crystal  symmetry  method  result
orthorhombic ScMg2  #63  DFT (r2SCAN)  plasma frequency 4.02 eV; rms Fermi velocity 4.27 ×10⁵ m/s; resistivity times mean free path 14.5 ×10⁻¹⁶ Ω m²; lowest plasma frequency 3.88 eV; highest plasma frequency 4.15 eV; resistivity times mean free path along best axis 12.6 ×10⁻¹⁶ Ω m²
VMo2Te6  C2/m  r2SCAN+rVV10  plasma frequency 1.55 eV; rms Fermi velocity 2.53 ×10⁵ m/s; resistivity times mean free path 58.2 ×10⁻¹⁶ Ω m²; lowest plasma frequency 0.73 eV; highest plasma frequency 2.24 eV; resistivity times mean free path along best axis 29.1 ×10⁻¹⁶ Ω m²
tetragonal Sr2NiPdN  #123  DFT (r2SCAN)  plasma frequency 3.18 eV; rms Fermi velocity 4.62 ×10⁵ m/s; resistivity times mean free path 23.3 ×10⁻¹⁶ Ω m²; lowest plasma frequency 1.38 eV; highest plasma frequency 5.15 eV; resistivity times mean free path along best axis 9.15 ×10⁻¹⁶ Ω m²
monoclinic Mg2Pt2Ge  #15  DFT (r2SCAN)  plasma frequency 4.63 eV; rms Fermi velocity 6.22 ×10⁵ m/s; resistivity times mean free path 16.1 ×10⁻¹⁶ Ω m²; lowest plasma frequency 3.48 eV; highest plasma frequency 6.21 eV; resistivity times mean free path along best axis 9.65 ×10⁻¹⁶ Ω m²
rhombohedral Fr3Os2O8  #166  DFT (r2SCAN)  plasma frequency 0.41 eV; rms Fermi velocity 0.44 ×10⁵ m/s; resistivity times mean free path 142 ×10⁻¹⁶ Ω m²; lowest plasma frequency 0.40 eV; highest plasma frequency 0.41 eV; resistivity times mean free path along best axis 142 ×10⁻¹⁶ Ω m²
orthorhombic La4IrSi3  #25  DFT (r2SCAN)  plasma frequency 2.43 eV; rms Fermi velocity 2.95 ×10⁵ m/s; resistivity times mean free path 26.7 ×10⁻¹⁶ Ω m²; lowest plasma frequency 1.19 eV; highest plasma frequency 3.33 eV; resistivity times mean free path along best axis 15.5 ×10⁻¹⁶ Ω m²
Mg12Ga6Sn  R-3  DFT (r2SCAN)  plasma frequency 5.00 eV; rms Fermi velocity 7.31 ×10⁵ m/s; resistivity times mean free path 15.4 ×10⁻¹⁶ Ω m²; lowest plasma frequency 4.99 eV; highest plasma frequency 5.01 eV; resistivity times mean free path along best axis 15.1 ×10⁻¹⁶ Ω m²
hexagonal BaSrSn6  #187  DFT (r2SCAN)  plasma frequency 5.28 eV; rms Fermi velocity 9.61 ×10⁵ m/s; resistivity times mean free path 18.4 ×10⁻¹⁶ Ω m²; lowest plasma frequency 2.84 eV; highest plasma frequency 8.22 eV; resistivity times mean free path along best axis 8.28 ×10⁻¹⁶ Ω m²
monoclinic Ba12Pd5Cu  #12  r2SCAN+rVV10  plasma frequency 2.07 eV; rms Fermi velocity 3.61 ×10⁵ m/s; resistivity times mean free path 43.5 ×10⁻¹⁶ Ω m²; lowest plasma frequency 1.82 eV; highest plasma frequency 2.47 eV; resistivity times mean free path along best axis 32.3 ×10⁻¹⁶ Ω m²
HfTi8  I4/mmm  DFT (r2SCAN)  plasma frequency 4.48 eV; rms Fermi velocity 3.00 ×10⁵ m/s; resistivity times mean free path 7.95 ×10⁻¹⁶ Ω m²; lowest plasma frequency 4.44 eV; highest plasma frequency 4.51 eV; resistivity times mean free path along best axis 7.84 ×10⁻¹⁶ Ω m²
tetragonal Ca2Pd4Sn3Ge  #115  DFT (r2SCAN)  plasma frequency 5.20 eV; rms Fermi velocity 7.13 ×10⁵ m/s; resistivity times mean free path 13.3 ×10⁻¹⁶ Ω m²; lowest plasma frequency 3.49 eV; highest plasma frequency 5.87 eV; resistivity times mean free path along best axis 10.2 ×10⁻¹⁶ Ω m²
rhombohedral SrLa3Rh8  #160  DFT (r2SCAN)  plasma frequency 3.62 eV; rms Fermi velocity 4.25 ×10⁵ m/s; resistivity times mean free path 16.8 ×10⁻¹⁶ Ω m²; lowest plasma frequency 3.27 eV; highest plasma frequency 3.79 eV; resistivity times mean free path along best axis 15.6 ×10⁻¹⁶ Ω m²
Ba4Ag3Al  Pmm2  DFT (r2SCAN)  plasma frequency 2.55 eV; rms Fermi velocity 3.76 ×10⁵ m/s; resistivity times mean free path 30.4 ×10⁻¹⁶ Ω m²; lowest plasma frequency 1.35 eV; highest plasma frequency 2.99 eV; resistivity times mean free path along best axis 22.1 ×10⁻¹⁶ Ω m²
CsCl-type LaAg  #221  DFT (r2SCAN)  plasma frequency 5.06 eV; rms Fermi velocity 6.17 ×10⁵ m/s; resistivity times mean free path 12.1 ×10⁻¹⁶ Ω m²
hexagonal Y6RhBi2  #189  r2SCAN+rVV10  plasma frequency 1.96 eV; rms Fermi velocity 2.84 ×10⁵ m/s; resistivity times mean free path 40.3 ×10⁻¹⁶ Ω m²; lowest plasma frequency 1.44 eV; highest plasma frequency 2.71 eV; resistivity times mean free path along best axis 23.9 ×10⁻¹⁶ Ω m²
Mg3Ir  Pnma  DFT (r2SCAN)  plasma frequency 4.11 eV; rms Fermi velocity 6.14 ×10⁵ m/s; resistivity times mean free path 18.8 ×10⁻¹⁶ Ω m²; lowest plasma frequency 3.98 eV; highest plasma frequency 4.33 eV; resistivity times mean free path along best axis 17.3 ×10⁻¹⁶ Ω m²